Calculated properties

At the HSE06+SOC level, Zn2Sn2Sb3As in #5 shows a Seebeck coefficient S of the undoped material at room temperature along the principal axis of lowest conductivity of -515 μV K⁻¹, a Seebeck coefficient S of the undoped material at 600 K along the principal axis of lowest conductivity of -265 μV K⁻¹ and a Seebeck coefficient S of the undoped material at 900 K along the principal axis of lowest conductivity of -168 μV K⁻¹.

At the HSE06+SOC level, LiAg3O2 in #72 shows an intrinsic Seebeck coefficient along the a axis at 900 K of -442 μV K⁻¹, a b-axis Seebeck coefficient αb (undoped, T = 900 K) of -719 μV K⁻¹ and an intrinsic Scc(900 K) of 262 μV K⁻¹.

According to r2SCAN+SOC, Ca5Al2Sb6 in #55 (remark: The undoped crystal's own electrons and holes change the coefficient by 10 μV/K or more up to 10¹⁹ per cm³ at 600 K and up to 10²⁰ at 900 K, and the second set's often at heavier doping and lower temperature too. Those values hang on the gap, and on giving electrons and holes the same relaxation time. r2SCAN usually makes a gap too narrow. HSE06 gives these bands a gap of 0.55 eV) has an intrinsic Scc(300 K) of 170 μV K⁻¹, an intrinsic Scc(600 K) of 141 μV K⁻¹ and an intrinsic Scc(900 K) of 138 μV K⁻¹.

According to HSE06+SOC, YCuPb in #186 has an intrinsic Seebeck coefficient along the a axis at room temperature of -15 μV K⁻¹, an intrinsic Seebeck coefficient along the a axis at 600 K of -27 μV K⁻¹, an intrinsic Seebeck coefficient along the a axis at 900 K of -34 μV K⁻¹, an intrinsic Scc(300 K) of -15 μV K⁻¹, an intrinsic Scc(600 K) of -27 μV K⁻¹ and an intrinsic Scc(900 K) of -32 μV K⁻¹.

According to r2SCAN+SOC, PbS in #63 (remark: The undoped crystal's own electrons and holes change the coefficient by 10 μV/K or more up to 10¹⁸ per cm³ at 900 K, and the second set's often at heavier doping and lower temperature too. Those values hang on the gap, and on giving electrons and holes the same relaxation time. r2SCAN usually makes a gap too narrow. HSE06 gives these bands a gap of 1.29 eV) has a thermopower S (undoped, T = 600 K) of -2 μV K⁻¹ and a thermopower S (undoped, T = 900 K) of -42 μV K⁻¹.

According to r2SCAN+SOC, Tl2Hg2PdCl8 in C2/m (remark: The holes are so heavy that they may hop rather than move in bands, which the calculation assumes) has a Seebeck coefficient S of the undoped material in its most conductive direction at 900 K of -972 μV K⁻¹, a Seebeck coeff. (intrinsic, 2nd most conductive direction, 900 K) of 861 μV K⁻¹ and a Seebeck coefficient S of the undoped material at 900 K along the principal axis of lowest conductivity of 631 μV K⁻¹.

At the r2SCAN+SOC level, Ca3Ga5 in #63 (remark: The undoped crystal's own electrons and holes change the coefficient by 10 μV/K or more up to 10²¹ per cm³ at 300 K, up to 10²¹ at 600 K and up to 10²¹ at 900 K, and the second set's often at heavier doping and lower temperature too. Those values hang on the overlap, and on giving electrons and holes the same relaxation time. r2SCAN can close a real gap. HSE06 gives these bands no gap) shows an intrinsic Seebeck coefficient along the a axis at room temperature of 2 μV K⁻¹, an intrinsic Seebeck coefficient along the a axis at 600 K of 7 μV K⁻¹, an intrinsic Seebeck coefficient along the a axis at 900 K of 14 μV K⁻¹, a b-axis Seebeck coefficient αb (undoped, T = 600 K) of 7 μV K⁻¹ and a b-axis Seebeck coefficient αb (undoped, T = 900 K) of 12 μV K⁻¹.

At the HSE06+SOC level, luzonite-type InGa3As4 shows a thermopower S (undoped, T = 600 K) of -545 μV K⁻¹ and a thermopower S (undoped, T = 900 K) of -348 μV K⁻¹.

According to HSE06+SOC, Ge3As2Te6 in R3m has an intrinsic Seebeck coefficient along the a axis at 600 K of 37 μV K⁻¹.

At the r2SCAN+SOC level, Y3AgO6 in P-1 (remark: The undoped crystal's own electrons and holes change the coefficient by 10 μV/K or more up to 10¹⁸ per cm³ at 900 K, and the second set's often at heavier doping and lower temperature too. Those values hang on the gap, and on giving electrons and holes the same relaxation time. r2SCAN usually makes a gap too narrow. HSE06 gives these bands a gap of 2.47 eV) shows a thermopower S (undoped, T = 900 K) of -16 μV K⁻¹.

According to HSE06+SOC, Zr3Sn2S8 in #12 has a thermopower S (undoped, T = 600 K) of 83 μV K⁻¹ and a thermopower S (undoped, T = 900 K) of 104 μV K⁻¹.

According to r2SCAN+SOC, Rh2(SO4)3 in #148 (remark: The holes are so heavy that they may hop rather than move in bands, which the calculation assumes) has a thermopower S (undoped, T = 900 K) of -505 μV K⁻¹.

According to r2SCAN+SOC, BaAuSb in #194 (remark: The undoped crystal's own electrons and holes change the coefficient by 10 μV/K or more up to 10²⁰ per cm³ at 300 K, up to 10²⁰ at 600 K and up to 10²⁰ at 900 K, and the second set's often at heavier doping and lower temperature too. Those values, of which some even have their sign reversed, hang on the overlap, and on giving electrons and holes the same relaxation time. r2SCAN can close a real gap) has an intrinsic Seebeck coefficient along the a axis at room temperature of 15 μV K⁻¹, an intrinsic Seebeck coefficient along the a axis at 600 K of -8 μV K⁻¹, an intrinsic Seebeck coefficient along the a axis at 900 K of -20 μV K⁻¹ and an intrinsic Scc(300 K) of 41 μV K⁻¹.

At the r2SCAN+SOC level, Zr2Pd2AlSb in #122 (remark: The undoped crystal's own electrons and holes change the coefficient by 10 μV/K or more up to 10¹⁹ per cm³ at 600 K and up to 10²⁰ at 900 K, and the second set's often at heavier doping and lower temperature too. Those values, of which some even have their sign reversed, hang on the gap, and on giving electrons and holes the same relaxation time. HSE06 gives these bands a gap of 0.79 eV) shows a thermopower S (undoped, T = 600 K) of -304 μV K⁻¹ and a thermopower S (undoped, T = 900 K) of -242 μV K⁻¹.

At the HSE06+SOC level, HgIn4P4S in R3m shows a thermopower S (undoped, T = 600 K) of -748 μV K⁻¹ and a thermopower S (undoped, T = 900 K) of -489 μV K⁻¹.

According to HSE06+SOC, Ca3SbAs in Pmmn has an intrinsic Seebeck coefficient along the a axis at 600 K of -737 μV K⁻¹, an intrinsic Seebeck coefficient along the a axis at 900 K of -493 μV K⁻¹, a b-axis Seebeck coefficient αb (undoped, T = 600 K) of 787 μV K⁻¹, a b-axis Seebeck coefficient αb (undoped, T = 900 K) of 555 μV K⁻¹, an intrinsic Scc(600 K) of -810 μV K⁻¹ and an intrinsic Scc(900 K) of -720 μV K⁻¹.

According to HSE06+SOC, Ag2CdSnSe3S in #8 has a thermopower S (undoped, T = 600 K) of -458 μV K⁻¹ and a thermopower S (undoped, T = 900 K) of -310 μV K⁻¹.

According to HSE06+SOC, Ba2Cu2ThS5 in #12 has a thermopower S (undoped, T = 900 K) of -488 μV K⁻¹.

According to HSE06+SOC, In4As3P in P-43m has a thermopower S (undoped, T = 600 K) of -369 μV K⁻¹ and a thermopower S (undoped, T = 900 K) of -235 μV K⁻¹.

At the HSE06+SOC level, ZnSnP2 in P-4m2 shows a thermopower S (undoped, T = 600 K) of -474 μV K⁻¹ and a thermopower S (undoped, T = 900 K) of -281 μV K⁻¹.

According to HSE, TlTbSe2 in #166 has an intrinsic Scc(900 K) of 890 μV K⁻¹.

According to r2SCAN+SOC, Ag2BeGeO4 in #82 (remark: The undoped crystal's own electrons and holes change the coefficient by 10 μV/K or more up to 10¹⁹ per cm³ at 900 K, and the second set's often at heavier doping and lower temperature too. Those values, of which some even have their sign reversed, hang on the gap, and on giving electrons and holes the same relaxation time. r2SCAN usually makes a gap too narrow. HSE06 gives these bands a gap of 2.16 eV) has a thermopower S (undoped, T = 600 K) of -688 μV K⁻¹ and a thermopower S (undoped, T = 900 K) of -469 μV K⁻¹.

According to r2SCAN+SOC, AgTeO3 in #11 has a thermopower S (undoped, T = 900 K) of -739 μV K⁻¹.

At the r2SCAN+SOC level, Cu2In2Te3S in #5 (remark: The undoped crystal's own electrons and holes change the coefficient by 10 μV/K or more up to 10¹⁸ per cm³ at 600 K and up to 10¹⁹ at 900 K, and the second set's often at heavier doping and lower temperature too. Those values, of which some even have their sign reversed, hang on the gap, and on giving electrons and holes the same relaxation time. r2SCAN usually makes a gap too narrow. HSE06 gives these bands a gap of 0.85 eV) shows a thermopower S (undoped, T = 300 K) of -430 μV K⁻¹, a thermopower S (undoped, T = 600 K) of -215 μV K⁻¹ and a thermopower S (undoped, T = 900 K) of -154 μV K⁻¹.